Compound	Space group	System	Method	Remark	Formation energy ΔE_f with the Fermi level at the center of the bandgap [eV]
Zn2P2S6	C2/m	Zn vacancy, in the growth that favours it most	r2SCAN+rVV10 with HSE06 band edges	-	-0.19
Li3TlTiS4	P-43m	point defect Eu_Li, optimal growth conditions for forming the defect	r2SCAN+rVV10 with HSE06 band edges	-	1.12
AgHg2BS4	Pmn21	S on B's site, in the growth that favours it most	r2SCAN with HSE06 band edges	further charges may be stable	2.51
HgCd2S3	Cmc21	point defect Li_Cd, optimal growth conditions for forming the defect	r2SCAN+rVV10 with HSE06 band edges	-	0.40
ScIn(BO3)2	R-3	point defect N_O, optimal growth conditions for forming the defect	r2SCAN with HSE06 band edges	further charges may be stable	2.42
CaAlO(BO3)	Ccc2	point defect Be_B, optimal growth conditions for forming the defect	r2SCAN with HSE06 band edges	-	1.42
BiGa2S4	P4/nnc	point defect Se_S, optimal growth conditions for forming the defect	r2SCAN with HSE06 band edges	further charges may be stable	0.03
KTP-type KSnO(PO4)	-	point defect V_O, Wyckoff 4a (0.24, 0.54, 0.68), at the chemical potential limit that most favors the defect	r2SCAN with HSE06 band edges	-	0.93
SnGe3O8	Immm	F on O's site, site 4j at 0.5 0 0.31, in the growth that favours it most	r2SCAN with HSE06 band edges	further charges may be stable	-0.68
C14H13N5O5	P-1	point defect S_O, chemical potentials from equilibrium with the compound's decomposition products, position 2i, (x, y, z) = (0.35, 0.43, 0.18)	r2SCAN+rVV10 with HSE06 band edges	Its formation energy is below zero at every Fermi level, so either the crystal takes up this defect in bulk, or a competing phase that would limit it isn't listed	-0.48
Dy(H2PO2)3	C2/m	point defect V_H, Wyckoff 8j, x = 0.24, y = 0.19, z = 0.87, at equilibrium with the decomposition phases	r2SCAN+rVV10 with HSE06 band edges	By its imaginary polar vibration the perfect crystal would distort at 0 K, and these numbers are for the undistorted form	1.40
Sr2P2S6	P21/c	point defect Se_S, Wyckoff position 4e (0.28, 0.69, 0.96), at the chemical potential limit most favorable to the defect	r2SCAN with HSE06 band edges	further charges may be stable	0.02
Cs3B6H12Se4Br	P63mc	point defect Se_B, 6c site (0.23, 0.77, 0.37), in equilibrium with the host's decomposition products	r2SCAN with HSE06 band edges	-	1.59
RbYS2	R-3m	point defect F_S, optimal growth conditions for forming the defect	r2SCAN+rVV10 with HSE06 band edges	-	-0.35
Ag2CO3	P21/m	Cd on Ag's site, in equilibrium with the phases into which the crystal would decompose	r2SCAN with HSE06 band edges	-	1.41
wolframite indium tantalate	P2/c	point defect H_i, optimal growth conditions for forming the defect	r2SCAN with HSE06 band edges	-	0.31
AgInW2O8 (silver indium tungstate)	P2/c	point defect Ni_In, optimal growth conditions for forming the defect	r2SCAN with HSE06 band edges	-	0.43
ordered In0.75Al0.25Sb	I-42m	point defect Si_Al, optimal growth conditions for forming the defect	r2SCAN+rVV10 with HSE06 band edges	-	0.67
cubic indium(III) oxide	-	point defect Br_O, optimal growth conditions for forming the defect	r2SCAN with HSE06 band edges	further charges may be stable	1.42
BaTiO3 (BTO)	C2221	point defect F_O, 4b site (0, 0.52, 0.25), under growth conditions most favorable to the defect	r2SCAN with HSE06 band edges	further charges may be stable	-1.79
Sr2MgH6	P-3m1	point defect Li_Sr, in equilibrium with the host's decomposition products	r2SCAN with HSE06 band edges	-	1.62
Bi2Pt2O7 (bismuth platinate)	Fd-3m	point defect H_i, in equilibrium with the host's decomposition products	r2SCAN with HSE06 band edges	-	1.37
Se2S	C2	Se vacancy, in the growth that favours it most	r2SCAN+rVV10 with HSE06 band edges	From another starting structure this defect rearranged the whole cell, so a lower form exists, its energies are upper limits, and its levels may be wrong	1.12
Rb2CuTaSe4	Fddd	point defect Se_i, optimal growth conditions for forming the defect	r2SCAN+rVV10 with HSE06 band edges	-	1.01
AgInTeS	Cc	point defect N_S, optimal growth conditions for forming the defect	r2SCAN+rVV10 with HSE06 band edges	-	3.02
KSb	P21/c	point defect Sn_Sb, Wyckoff position 4e (0.32, 0.17, 0.62), at the chemical potential limit most favorable to the defect	r2SCAN+rVV10 with HSE06 band edges	-	0.53
Na8GeAs4	Fd-3m	As on Ge's site, in the growth that favours it most	r2SCAN with HSE06 band edges	further charges may be stable	0.32
2H-gallium antimonide	-	point defect Zn_Ga, optimal growth conditions for forming the defect	r2SCAN+rVV10 with HSE06 band edges	-	-0.25
2H-tungsten diselenide	P63/mmc	point defect As_W, optimal growth conditions for forming the defect	r2SCAN+rVV10 with HSE06 band edges	further charges may be stable	2.65
Sr2Zr7O16	R-3	Li on Sr's site, in the growth that favours it most	r2SCAN with HSE06 band edges	-	0.50
double perovskite Sr2NdTaO6	-	point defect Mg_Nd, optimal growth conditions for forming the defect	r2SCAN with HSE06 band edges	-	0.52
Mg3WN4	Pmn21	Mg vacancy, site 2a at 0 0.16 0, in the growth that favours it most	r2SCAN with HSE06 band edges	-	3.73